r2SCAN+U run on monoclinic CaCoSi2O6 in C2/c finished: Neel temperature = 16 K, mean field temperature = 28 K, Curie Weiss temperature = 13 K, magnon bandwidth = 8.2 meV, fastest magnon speed = 0.92 km/s
r2SCAN meta-GGA run on AlSnIrO6 in P-31c finished: Neel temperature = 311 K, mean field temperature = 411 K, Curie Weiss temperature = 215 K, magnon bandwidth = 162 meV, fastest magnon speed = 27 km/s, slowest magnon speed = 20 km/s
r2SCAN+U run on johannsenite (CaMnSi2O6) finished: Neel temperature = 8.6 K, mean field temperature = 27 K, Curie Weiss temperature = -34 K, magnon bandwidth = 3.2 meV, fastest magnon speed = 1.2 km/s, slowest magnon speed = 0.38 km/s
r2SCAN+U run on monoclinic CsMnHP3O10 in C2 finished: Neel temperature = 17 K, mean field temperature = 25 K, Curie Weiss temperature = 18 K, magnon bandwidth = 6.2 meV, fastest magnon speed = 0.80 km/s, slowest magnon speed = 0.39 km/s